| crystal | space group | observed | theory | remark | result |
|---|---|---|---|---|---|
| TaTiWMo | F-43m | - | r2SCAN | - | lowest optical phonon at the zone centre (negative if imaginary) 157.0 cm⁻¹; mean linear thermal expansion coefficient at 300 K 6.605 10⁻⁶/K; mean Grüneisen parameter at 300 K 1.743; heat capacity at constant pressure at 300 K 98.56 J/(mol K); entropy at 298.15 K 136.28 J/(mol K) |
| InLaY2 | Immm | - | r2SCAN | - | energy above hull 73 meV/atom; cohesive energy 3.95 eV/atom; states at Fermi level 1.13 per eV per atom; unenhanced Sommerfeld coefficient 10.68 mJ/(mol K²); density 5.59 g/cm³ |
| Ca3InH2 | Cmcm | - | r2SCAN | - | energy above hull 5 meV/atom; cohesive energy 2.78 eV/atom; states at Fermi level 0.38 per eV per atom; unenhanced Sommerfeld coefficient 5.40 mJ/(mol K²); density 2.88 g/cm³ |
| hcp scandium (Sc) | - | linear thermal expansion coefficient 10 10⁻⁶/K, Grüneisen parameter 1.16 (hcp (α), 298 K), heat capacity 25.1 J/(mol K) (273 to 373 K, mean over 0-100 C), standard entropy 8.2 cal/(mol K) (hcp, 298.15 K) | PET-OMAD-S (machine-learned potential) | - | mean linear thermal expansion coefficient at 300 K 8.135 10⁻⁶/K; mean Grüneisen parameter at 300 K 0.705; heat capacity at constant pressure at 300 K 23.97 J/(mol K); entropy at 298.15 K 34.76 J/(mol K) |
| amorphous In0.83Si0.1W0.07O1.66 | - | - | r²SCAN+rVV10 | a learned potential made the glass | vibrational entropy at 300 K 2.59 k_B per atom; zero-point energy 66.4 meV/atom |
| Al4Rh5Ta | P4/mmm | - | r2SCAN | - | energy above hull 0.0 meV/atom; cohesive energy 6.00 eV/atom; states at Fermi level 0.26 per eV per atom; unenhanced Sommerfeld coefficient 6.1 mJ/(mol K²); density 9.77 g/cm³; formation energy with spin-orbit coupling -1.047 eV/atom |
| AuIn4Sr | Pmma | - | r2SCAN | - | energy above hull 91 meV/atom; cohesive energy 2.86 eV/atom; states at Fermi level 0.42 per eV per atom; unenhanced Sommerfeld coefficient 5.88 mJ/(mol K²); density 7.83 g/cm³; formation energy with spin-orbit coupling -0.396 eV/atom |
| BCo2ScSi | I4mm | - | PBEsol+DMFT | - | electronic heat capacity coefficient γ 5.150 mJ/(mol K²) |